Computed values

Calculations on Tl$_{3}$Cd$_{2}$MnF$_{9}$ (space group P$\bar{3}$m1) with r2SCAN+U yield an electrons per atom (filled shells, Mn 3d) of 5.1, a band centre from the valence band top (filled shells, Mn 3d) of -1.79 eV, an electrons per atom (filled shells, F 2p) of 5.7 and a band centre from the valence band top (filled shells, F 2p) of -4.11 eV.

Calculations on V11Co (space group Immm) with PET-OMat-S (machine-learned potential) yield a lowest optical phonon at the zone centre (negative if imaginary) of 138.3 cm⁻¹.

Calculations on BaSrLaWO6 (space group P-1) with r2SCAN+U yield a rms displacement at 298 K (Ba, a) of 0.094 Å, a rms displacement at 298 K (Ba, b) of 0.097 Å, a rms displacement at 298 K (Ba, c) of 0.085 Å, a rms displacement at 298 K (Sr, a) of 0.115 Å, a rms displacement at 298 K (Sr, b) of 0.106 Å and a rms displacement at 298 K (Sr, c) of 0.128 Å.

Calculations on an O substitutional on P in ordered InAs$_{0.5}$P$_{0.5}$ (space group I$\bar{4}$2d) (growth conditions most conducive to defect formation) with r2SCAN+rVV10 with HSE06 band edges yield a formation energy with Fermi level in mid gap of 1.37 eV.